Simulation summary

r2SCAN meta-GGA gives ZnIrFeTi (I-4m2) a volume of the conventional unit cell of 110.2 Å³ and a number of formula units Z of 2.

r2SCAN meta-GGA gives V2SI2 (Fddd) a cell volume V (Z = 8) of 1083 Å³.

HSE06 hybrid DFT gives Rb2AsOF5 (I4mm) a conventional cell volume of 329.6 Å³, a number of atoms in the cell of 18 and a volume per atom of 18.31 Å³.

r2SCAN meta-GGA gives Nb18Mg7O36 (Pm) a cell volume V (Z = 1) of 710.0 Å³.

r2SCAN meta-GGA gives Ga2Ru (Fddd) a unit cell volume of 335.9 Å³ and a number of formula units Z of 8.

r²SCAN+rVV10 predicts that Sr2P2O7 (C2/c) has a volume of the conventional unit cell of 569.4 Å³ and a number of atoms in the cell of 44.

r²SCAN+rVV10 predicts that BaGe4O9 (P321) has a cell volume of 552.0 Å³, a number of atoms in the cell of 42 and a volume per atom of 13.14 Å³.

MACE-MPA-0 (machine-learned potential) gives RuNb3 (Fm-3m) a conventional cell volume (Z = 4) of 269.9 Å³ and a volume per atom of 16.87 Å³.